monoclinic C18H8N4O2 in C2/m, +2% [100] uniaxial strain, lateral dimensions fixed by r2SCAN+D3(BJ) → E_strained − E_unstrained 0.315 meV per atom, uniaxial stress (tension positive) 0.523 GPa
stannite copper manganese tin sulfide in I-42m, +1% [001] uniaxial strain by MACE-MPA-0 (machine-learned potential) → E_strained − E_unstrained 0.233 meV per atom, uniaxial stress (tension positive) 0.358 GPa
orthorhombic tantala (Ta2O5) in Pmmn, +2% [001] uniaxial strain, lateral dimensions fixed by r²SCAN → E_strained − E_unstrained 5.629 meV per atom, uniaxial stress (tension positive) 6.053 GPa
monoclinic Pt2P3N in P2_1, -3% [010] uniaxial strain by GGA-PBEsol → E_strained − E_unstrained 15.08 meV per atom, uniaxial stress (tension positive) -11.82 GPa
monoclinic MgY4Se7 in Cm, +3% [010] uniaxial strain, lateral dimensions fixed by GGA-PBEsol → E_strained − E_unstrained 8.478 meV per atom, uniaxial stress (tension positive) 3.616 GPa
monoclinic Ti2Si2O7 in C2/m, +2.25% [010] uniaxial strain, lateral dimensions fixed by MACE-MPA-0 (machine-learned potential) → E_strained − E_unstrained 3.946 meV per atom, uniaxial stress (tension positive) 4.965 GPa
trigonal Ga6NP5 in P3m1, (0001)-plane biaxial strain: +0.5% by GFN1-xTB (tight binding) → E_strained − E_unstrained 0.505 meV per atom, mean in-plane stress σ∥ (positive = tensile) 0.762 GPa
NbW4Mo5 in P4/mmm, +2% uniaxial strain along [001], other dimensions held by GGA-PBEsol (remark: doubtful) → E_strained − E_unstrained 9.344 meV per atom
chalcopyrite cadmium germanium arsenide, +3% [110] uniaxial strain by MACE-MPA-0+D3(BJ) (machine-learned potential) → E_strained − E_unstrained 3.552 meV per atom, uniaxial stress (tension positive) 1.473 GPa
3R-YCuO2, (0001)-plane biaxial strain: +3% by r²SCAN → E_strained − E_unstrained 15.85 meV per atom, mean in-plane stress σ∥ (positive = tensile) 5.516 GPa
wurtzite-stannite MgCu2SiSe4, (010)-plane biaxial strain: +4.5% by r²SCAN (remark: doubtful) → E_strained − E_unstrained 29.64 meV per atom
rhombohedral CoIr3Sb4Te4 in R3, (0001)-plane biaxial strain: +1.2% by SCAN+rVV10 → E_strained − E_unstrained 4.918 meV per atom, mean in-plane stress σ∥ (positive = tensile) 3.051 GPa
cubic BaMoO3, +1% [001] uniaxial strain, lateral dimensions fixed by PET-OMat-S (machine-learned potential) → E_strained − E_unstrained 0.951 meV per atom, uniaxial stress (tension positive) 1.967 GPa
orthorhombic Sc7Ge2Te2 in Imm2, -0.75% [001] uniaxial strain by PET-MAD-S 1.6 (machine-learned potential) → E_strained − E_unstrained 0.379 meV per atom, uniaxial stress (tension positive) -0.721 GPa
tetragonal strontium orthostannate (Sr2SnO4) in P4_2/ncm, (001)-plane biaxial strain: +2.4% by r²SCAN → E_strained − E_unstrained 8.959 meV per atom, mean in-plane stress σ∥ (positive = tensile) 4.026 GPa
cubic TiPd7 in Fm-3m, (001)-plane biaxial strain: -1.5% by GFN1-xTB (tight binding) → E_strained − E_unstrained 2.166 meV per atom, mean in-plane stress σ∥ (positive = tensile) -1.758 GPa
hexagonal lithium iodate (LiIO3) in P6_3, -1% [0001] uniaxial strain by GGA-PBEsol → E_strained − E_unstrained 0.366 meV per atom, uniaxial stress (tension positive) -0.570 GPa
tetragonal ordered Sn0.25Ge0.75 in P-4m2, applied [110]–[001] shear of +3.38% by PET-MAD-S 1.6 (machine-learned potential) → E_strained − E_unstrained 3.337 meV per atom, shear stress 1.225 GPa
monoclinic ruthenium(IV) oxide (RuO2) in C2/m, (001)-plane biaxial strain: +0.5% by GFN1-xTB (tight binding) → E_strained − E_unstrained 0.396 meV per atom, mean in-plane stress σ∥ (positive = tensile) 0.981 GPa
tetragonal Li2MnSiSe4 in I-42m, (001)-plane biaxial strain: +0.75% by PET-OMat-S (machine-learned potential) → E_strained − E_unstrained 0.509 meV per atom, mean in-plane stress σ∥ (positive = tensile) 0.460 GPa
triclinic AgAu3Hg4S4 in P-1, (100)-plane biaxial strain: +1.5% by GGA-PBEsol → E_strained − E_unstrained 1.544 meV per atom, mean in-plane stress σ∥ (positive = tensile) 0.704 GPa
tetragonal Ru3PtNiAl5 in P4mm, applied [001]–[100] shear of +3% by MACE-MPA-0 (machine-learned potential) → E_strained − E_unstrained 3.766 meV per atom, shear stress 2.987 GPa
orthorhombic nickel digermanide (NiGe2) in Cmce, applied [100]–[010] shear of +0.75% by SevenNet-0 (machine-learned potential) → E_strained − E_unstrained 0.033 meV per atom, shear stress 0.095 GPa
tetragonal BaSrCa2Sb2O in I4mm, (001)-plane biaxial strain: -1.2% by rSCAN → E_strained − E_unstrained 3.067 meV per atom, mean in-plane stress σ∥ (positive = tensile) -1.348 GPa
trigonal Ba3Au2Zn2P4 in P-3m1, (0001)-plane biaxial strain: -2% by GGA-PBEsol (remark: doubtful) → E_strained − E_unstrained 7.560 meV per atom
orthorhombic Y3AgPd2Si2Ge in Amm2, +2% [100] uniaxial strain by SevenNet-0 (machine-learned potential) → E_strained − E_unstrained 2.130 meV per atom, uniaxial stress (tension positive) 1.779 GPa
ZrGa2-type TiAl2, (100)-plane biaxial strain: -1% by EAM (force field) → E_strained − E_unstrained 1.927 meV per atom, mean in-plane stress σ∥ (positive = tensile) -1.906 GPa
V6CrGe in Pm-3, +1.2% uniaxial strain along [001] by MACE-MPA-0 (machine-learned potential) → E_strained − E_unstrained 1.232 meV per atom, uniaxial stress (tension positive) 2.587 GPa
tetragonal Ba2IrO4 in I4/mmm, +1.6% biaxial (100) strain at constant perpendicular cell length by PET-MAD-S 1.6 (machine-learned potential) → E_strained − E_unstrained 5.712 meV per atom, mean in-plane stress σ∥ (positive = tensile) 3.567 GPa
WN2 in P-6m2, -1.2% biaxial strain in the (10-10) plane by PET-OMAD-S (machine-learned potential) → E_strained − E_unstrained 6.890 meV per atom, mean in-plane stress σ∥ (positive = tensile) -10.05 GPa
CdZn2STe2 in C222, +1% biaxial strain in the (001) plane by r²SCAN → E_strained − E_unstrained 1.322 meV per atom, mean in-plane stress σ∥ (positive = tensile) 0.845 GPa
Tl3VSe4 in I-43m, +4.5% biaxial strain in the (111) plane, other dimensions held by r²SCAN → E_strained − E_unstrained 17.10 meV per atom, mean in-plane stress σ∥ (positive = tensile) 1.818 GPa